DFT results

compound; symmetry; theory; layer net moment [μB per formula unit]; layer thickness between outermost nuclei [Å]; layer strain when freed [%]; layer spacing in the crystal [Å]; shortest contact between layers [Å]
Cu2NbSe4; P-42m, tetragonal; r2SCAN+rVV10; 1; 2.66; -0.3; 5.14; 3.77
Mg2MnBr6; P-31m, trigonal; r2SCAN+U+rVV10; 5; 3.02; 0.0; 6.26; 3.91